Simulation summary

We ran optB86b-vdW on ThH2Br2 (R-3m) and found that its volume of the unit cell (hexagonal axes) is 291.8 Å³ and its number of atoms in the cell is 15.
When Pu2CuSi2 (C2/m) is calculated with DFT (r2SCAN), the volume of the unit cell (Z = 4) is 391.8 Å³.
When CaPtP (P6_3/mmc) is calculated with DFT (r2SCAN), the volume of the unit cell (Z = 2) is 119.8 Å³ and the volume per atom is 19.96 Å³.
We ran SevenNet-0 (machine-learned potential) on Ni8SiGe3 (P-6m2) and found that its volume of the unit cell is 139.6 Å³ and its number of formula units Z is 1.
When BaC6 (P6_3/mmc) is calculated with r²SCAN+rVV10, the volume of the unit cell is 169.7 Å³, the number of formula units Z is 2 and the volume per atom is 12.12 Å³.
When Mg3Ni2In2 (R-3m) is calculated with r²SCAN+rVV10, the volume of the unit cell (hexagonal axes, 21 atoms) is 365.1 Å³ and the volume per atom is 17.38 Å³.
We ran Stillinger-Weber (force field) on CdHgSSe (P222_1) and found that its volume of the unit cell is 211.2 Å³, its number of formula units Z is 2 and its volume per atom is 26.40 Å³.
When Ga4GeS8 (C2/m) is calculated with DFT (PBE) (remark: doubtful), the volume of the unit cell is 611.1 Å³ and the number of atoms in the cell is 26.
We ran DFT (PBEsol) on vacancy-ordered double perovskite Rb2TiCl6 and found that its volume of the unit cell is 967.2 Å³ and its number of formula units Z is 4.
When LiLa4CoO8 (C2/m) is calculated with r²SCAN+U, the volume of the unit cell is 360.6 Å³ and the number of atoms in the cell is 28.
We ran PET-OMAD-S (machine-learned potential) on TiN (P63/mmc) and found that its volume of the unit cell (4 atoms) is 36.85 Å³.
When Hf5Si4 (P4_12_12) is calculated with DFT (r2SCAN), the volume of the unit cell is 635.8 Å³ and the number of formula units Z is 4.